- Hf2Be2Tl (space group Cmmm, No. 65): DFT (r2SCAN) average Hf Bader charge 1.21 e, average Be Bader charge 0.29 e, average Tl Bader charge -1.43 e
- Sn4SiS6 (space group Cc, No. 9): r2SCAN+rVV10 average Sn Bader charge 1.05 e, average Si Bader charge 2.68 e, average S Bader charge -1.15 e
- Bi3Te4 (space group Cmmm, No. 65): r2SCAN+rVV10 average Bi Bader charge 0.68 e, average Te Bader charge -0.51 e
- K3Pr2DyS6 (space group C2/m): r2SCAN+rVV10 average K Bader charge 0.81 e, average Pr Bader charge 1.97 e, average Dy Bader charge 1.97 e, average S Bader charge -1.39 e